Simulation summary

Y₃GaO₆ (space group R3, rhombohedral) | PBEsol | birefringence (extraordinary less ordinary index) -0.062
Ba₃TaNbO₈ (space group R3m, rhombohedral) | PBEsol (remark: doubtful: two programs disagree under PBEsol) | birefringence (extraordinary less ordinary index) 0.035